Computed values

| Compound | Space group | Theory | Result |
|---|---|---|---|
| Rb2AgVSe4 | Fddd | HSE06 | theoretical direct band gap 2.10 eV; theoretical band gap including spin-orbit coupling 1.96 eV |
| NaFe(PO4)F | Pbcn | HSE06 | theoretical direct band gap 3.78 eV |